Calculated properties

Compound  Space group  Functional  Remark  Result
TaCu2  Fmmm  DFT-PBEsol  doubtful: it relaxed to a cell whose proportions differ from the given one's by over 8%  unit cell volume 162.2 Å³; number of atoms in the cell 12
Li5AlSe4  P21/m, monoclinic  DFT-r2SCAN  -  volume of the unit cell (20 atoms) 388.0 Å³; volume per atom 19.40 Å³